When FeAgOF2 [Ima2] is calculated with r2SCAN+U, the conventional cell volume is 241.8 Å³ and the number of formula units Z is 4.
We ran PET-OMat-S (machine-learned potential) on PtNb5 [Cmmm] and found that its conventional cell volume (12 atoms) is 213.1 Å³.
When TiZrGe2 [Pmma] is calculated with PBEsol, the conventional cell volume is 137.0 Å³ and the number of formula units Z is 2.
We ran PBEsol on NiRu2 [I4/mmm] and found that its conventional cell volume is 74.97 Å³, its number of formula units Z is 2 and its volume per atom is 12.49 Å³.
When Sc4Nb3Se [Cmmm] is calculated with HSE06, the conventional cell volume (16 atoms) is 336.7 Å³.
When FeV2 [P-3m1] is calculated with HSE06, the conventional cell volume (Z = 2) is 70.61 Å³.
When In4Ni12N3 [Im-3m] is calculated with r²SCAN, the conventional cell volume is 441.2 Å³ and the number of formula units Z is 2.
When Nb3KO8 [P21/m] is calculated with r²SCAN, the conventional cell volume is 370.6 Å³ and the number of formula units Z is 2.